DFT results

DFT (LDA) run on Sr3HfFe2O9 (space group P4/mmm) (remark: another spin order may be lower) finished: total spin moment per formula unit = 6.68 μB
DFT-r2SCAN run on Mg₃Al₂N₄ (space group P3̄m1) finished: total spin moment per formula unit = 0.00 μB
r²SCAN+U run on monoclinic LiVO₃ (space group C2/c) finished: total spin moment per formula unit = 0.00 μB
DFT-r2SCAN run on Hf3Zr3Ta2O6N2S8 (space group P1) finished: total spin moment per formula unit = 0.00 μB
DFT-HSE06 run on LuAc2ScO6 (space group C2/m) finished: total spin moment per formula unit = 0.00 μB
DFT-r2SCAN run on CaPdH₂ (space group Pmma) finished: total spin moment per formula unit = 0.00 μB
mBEEF run on ErCoSi₂ (space group Cmcm) (remark: other calculations of this phase find no net moment) finished: total spin moment per formula unit = 2.84 μB
DFT-r2SCAN run on YFe2Al (space group P63/mmc) finished: total spin moment per formula unit = 0.00 μB
r²SCAN+U+rVV10 run on K₂TlCrI₆ (space group R3̄) finished: total spin moment per formula unit = 0.00 μB
DFT-r2SCAN run on MnAl (space group P4/mmm) (remark: other calculations of this phase find no net moment) finished: total spin moment per formula unit = 2.63 μB
optB88-vdW run on inverse Heusler Fe2CoSi (space group F-43m) finished: total spin moment per formula unit = 4.90 μB
r²SCAN+rVV10 run on TaVS₄ (space group Pmc2₁) (remark: the magnetic order is undecided) finished: total spin moment per formula unit = 0.00 μB
r²SCAN+rVV10 run on AgV₂O₂F₅ (space group I4/mmm) finished: total spin moment per formula unit = 0.00 μB
DFT-r2SCAN run on ullmannite-type BiIrTe finished: total spin moment per formula unit = 0.00 μB
r²SCAN+rVV10 run on PbY₃Mn₄Te₂₀ (space group Pmm2) finished: total spin moment per formula unit = 0.01 μB
DFT-r2SCAN run on Na₂Al₂TeS₃ (space group Fmm2) finished: total spin moment per formula unit = 0.00 μB
r²SCAN+rVV10 run on TaAsSe (space group Immm) finished: total spin moment per formula unit = 0.00 μB
DFT-r2SCAN run on Ti2ZnIn (space group P4/mmm) finished: total spin moment per formula unit = 0.00 μB
DFT-r2SCAN run on Co₂Pd₃Pt₄ (space group C2/m) (remark: another spin order may be lower) finished: total spin moment per formula unit = 6.6 μB
DFT-HSE06 run on RbMg(CO3)F (space group P-6c2) finished: total spin moment per formula unit = 0.00 μB
DFT-r2SCAN run on Rb₃BaPu₂O₉ (space group Cm) finished: total spin moment per formula unit = 0.00 μB
N12 run on K₂V₂HF₃Cl₄ (space group Fmmm) (remark: another spin order may be lower) finished: total spin moment per formula unit = 4.00 μB
vdW-DF run on MnFe₂Pd₂Ni₇ (space group Pmm2) (remark: another spin order may be lower) finished: total spin moment per formula unit = 14.26 μB
HSEsol run on CdTiO₃ (space group Pna2₁) finished: total spin moment per formula unit = 0.00 μB